## InAsSe3 (Cmc2_1, orthorhombic)
hybrid DFT (HSE06) results
theoretical least direct gap: 1.63 eV
theoretical band gap with spin-orbit coupling: 1.05 eV